DFT results

| Compound | Method | Conventional cell volume (8 atoms) [Å³] |
|---|---|---|
| zinc-blende magnesium telluride | DFT-LDA | 260.0 |